Computed values

Within r2SCAN+rVV10, cubic Mg2NiSn [F-43m, cubic] is found to have a unit cell volume of 273.3 Å³ and a number of atoms in the cell of 16.
monoclinic Pb2Rb2S3 [C2/m, monoclinic] was studied in PBEsol, where its unit cell volume (Z = 2) equals 469.3 Å³ and its volume per atom equals 33.52 Å³.